Crystal  Symmetry  Functional  Result
Al$_{3}$Ga$_{2}$In$_{3}$N$_{8}$  Pm  r2SCAN  unit cell volume 199.5 Å³; number of atoms in the cell 16
NiLi$_{2}$F$_{5}$  Cm  r2SCAN+U  cell volume V 163.7 Å³; number of formula units Z 2
GaCo$_{5}$B$_{2}$  Immm  r2SCAN  volume of the unit cell (16 atoms) 157.8 Å³; volume per atom 9.860 Å³
YGeSi  Cmcm  r2SCAN  volume of the conventional unit cell 250.8 Å³; number of formula units Z 4; volume per atom 20.90 Å³